Calculated properties

Task: estimate the MACE-MPA-0 (machine-learned potential) result for monoclinic Ti2V2Si3Ge (Pm).
Answer: cell volume V 113.7 Å³ and number of formula units Z 1

Q: What does DFT-PBE give for β-quartz SiO2?
A: The cell volume V is 126.2 Å³ and the number of formula units Z is 3.

Task: estimate the PET-OMAD-S (machine-learned potential) result for rhombohedral GaAlO3 (R32).
Answer: cell volume V (hexagonal axes) 274.3 Å³ and number of atoms in the cell 30

Q: What does DFT (LDA) give for TiVS4 (P-3m1) (remark: doubtful)?
A: The cell volume V (6 atoms) is 97.18 Å³ and the volume per atom is 16.20 Å³.

Q: What does MACE-MPA-0 (machine-learned potential) give for monoclinic CoNi3SiPb3 (Pm) (remark: doubtful: it relaxed to a cell whose proportions differ from the given one's by over 8%)?
A: The cell volume V (Z = 1) is 144.0 Å³.

Task: estimate the DFT-PBE result for rutile VO2 (P42/mnm).
Answer: cell volume V (6 atoms) 59.75 Å³

Task: estimate the PET-OMat-S (machine-learned potential) result for tetragonal VW2Pd12 (I4/m).
Answer: cell volume V (30 atoms) 450.7 Å³

Task: estimate the DFT (r2SCAN) result for monoclinic Ti5TaC3 (C2/m).
Answer: cell volume V 477.7 Å³ and number of atoms in the cell 36